Computed values

formula	symmetry	functional	highest polar longitudinal frequency [cm-1]
Ba4Ru3O10	Cmce, #64	PBEsol+U	745